monoclinic VSbO2Cl (P21/m); r2SCAN+U; magnetic moment per formula unit: 0.00 μB
rhombohedral AuSbTe3 (R-3m); r2SCAN+D4; magnetic moment per formula unit: 0.00 μB
trigonal CrAgP2Se6 (P-31c); r2SCAN+rVV10 (remark: the magnetic order is undecided); magnetic moment per formula unit: 3.0 μB
Fe5Ni6Ga (C2/m); r2SCAN+rVV10 (remark: another spin order may be lower); magnetic moment per formula unit: 18.19 μB
cubic Co4YMg (F-43m); LAK; magnetic moment per formula unit: 6.07 μB
monoclinic GaRuFe (Cm); DFT (PBEsol) (remark: not the ground state); magnetic moment per formula unit: 2.13 μB
tetragonal Ni8PtPdCo4Mn2 (I-42m); DFT (PBEsol) (remark: another spin order may be lower); magnetic moment per formula unit: 17.51 μB
Rb4SnO4 (P-1); r2SCAN meta-GGA; magnetic moment per formula unit: 0.00 μB